Simulation summary

compound	symmetry	theory	result
Si8BC8P	P3m1, No. 156	Boltzmann equation in r2SCAN+rVV10	wave-like tunneling fraction of the lattice thermal conductivity at 300 K from the Boltzmann transport equation with r2SCAN 0.14 %; max/min LTC anisotropy at 300 K (DFT-r2SCAN + BTE) 1.55; lowest directional κL at 300 K (r2SCAN, phonon BTE) 243.50 W m-1 K-1; average phonon linewidth-to-frequency ratio at 300 K from the Boltzmann transport equation with r2SCAN 0.14 %; Tr(κL)/3 at 300 K from DFT (r2SCAN) and the Boltzmann transport equation 332.89 W m-1 K-1; direction-averaged lattice thermal conductivity κL for 20 nm grains at 300 K from dispersion-corrected r2SCAN 27.9 W m-1 K-1
Mg6Ge2Si	Immm, No. 71	Boltzmann equation in r2SCAN	wave-like tunneling fraction of the lattice thermal conductivity at 300 K from the Boltzmann transport equation with r2SCAN 4.55 %; max/min LTC anisotropy at 300 K (DFT-r2SCAN + BTE) 1.18; lowest directional κL at 300 K (r2SCAN, phonon BTE) 6.04 W m-1 K-1; average phonon linewidth-to-frequency ratio at 300 K from the Boltzmann transport equation with r2SCAN 1.21 %; avg. lattice thermal conductivity (LTC) at 300 K with the r2SCAN meta-GGA 6.7 W m-1 K-1